Simulation summary

We ran r2SCAN meta-GGA on the (110) surface of NaMoSbO5 (P21/c) (ending in Na over O) and found that its shift of the outer Na atoms toward the vacuum, relative to the slab midplane is -0.32 Å.

When rhenium on the manganese site (Re<sub>Mn</sub>) in B2 PdMn (1-in-16 replacement) is calculated with MGGAC (remark: doubtful), the total magnetic moment per cell is 1.157 μB.

When NbCuK<sub>2</sub>Se<sub>4</sub> (Fddd) is calculated with r2SCAN+rVV10, the effective mass of holes in the a direction is 0.90 m₀, the b-axis hole mass m<sub>h</sub>,b is 2.5 m₀ and the m*<sub>h</sub>,∥c is 17 m₀.

When PaNa<sub>2</sub>Rb<sub>2</sub>Se<sub>4</sub> (C2/m) is calculated with HSE06 hybrid DFT, the computed minimum vertical gap between the valence and conduction bands is 2.49 eV.

When K<sub>2</sub>Pt(110) on top of Ca<sub>2</sub>Ta<sub>2</sub>O<sub>7</sub>(110) is calculated with r2SCAN+rVV10 with HSE06 band edges, the valence band offset (K<sub>2</sub>Pt relative to Ca<sub>2</sub>Ta<sub>2</sub>O<sub>7</sub>) is 2.10 eV and the conduction band offset (K<sub>2</sub>Pt relative to Ca<sub>2</sub>Ta<sub>2</sub>O<sub>7</sub>) is 0.214 eV.

When Ni<sub>4</sub>Co<sub>2</sub>N (Cmmm) (double counting: fixed, bands: r2scan, kelvin: 600) is calculated with r2SCAN+DMFT at 600 K with no U on the anions and a fixed double counting, paramagnetic, the band gap of the paramagnetic state from DMFT is 0.0 eV and the maximum instantaneous local moment along a single axis (DMFT) is 1.74 μB.

We ran r2SCAN+rVV10 on C<sub>10</sub>H<sub>11</sub>NTe (P-1) and found that its average net Bader charge per C atom is -0.01 e, its average net Bader charge per N atom is -1.28 e and its average net Bader charge per Te atom is 0.76 e.

When InMgAgS<sub>3</sub> (Cm) is calculated with r2SCAN+rVV10, the ΔE<sub>f</sub> is -0.90 eV atom⁻¹.

When C<sub>11</sub>H<sub>20</sub>Cl<sub>2</sub>GeN<sub>2</sub> (Cc) is calculated with r2SCAN+rVV10, the Ge-site V<sub>zz</sub> is -18.8 ×10²¹ V/m², the quadrupole asymmetry parameter for germanium is 0.26, the Ge NQCC (absolute value) is 89.2 MHz and the highest Ge NQR frequency is 14.8 MHz.

We ran r2SCAN+rVV10 on AlGaMnSe<sub>4</sub> (I-4) and found that its elastic stiffness constant C<sub>11</sub> is 59.6 GPa, its elastic stiffness constant C<sub>12</sub> is 28.0 GPa, its elastic stiffness constant C<sub>13</sub> is 35.6 GPa, its elastic stiffness constant C<sub>33</sub> is 60.1 GPa, its elastic stiffness constant C<sub>44</sub> is 33.1 GPa and its elastic stiffness constant C<sub>66</sub> is 27.2 GPa.

When SnAuMn<sub>2</sub>S<sub>4</sub> (I-42m) is calculated with PBEsol+DMFT, the largest long-lived d-shell local moment in the paramagnetic state is 4.168 μB and the highest instantaneous on-site magnetic moment of the d electrons is 4.245 μB.

When cobalt on the magnesium site (Co<sub>Mg</sub>) in ordered Mg<sub>0.5</sub>Cd<sub>0.5</sub>SiP<sub>2</sub> (I-4) is calculated with r2SCAN with HSE06 band edges, the zero-phonon line (ZPL) for hole capture at q = -1 is 1.59 eV, the reorganisation energy λ for hole capture by a centre of charge -1 is 0.20 eV, the mean energy of the phonons coupled to hole capture by a centre of charge -1 is 33 meV, the lower-bound Huang-Rhys factor for capture of a hole by the defect with charge -1 is 6.2, the classical hole capture barrier (q = -1) is 2.39 eV and the E<sub>em</sub> (radiative h⁺ capture, initial charge -1) is 1.39 eV.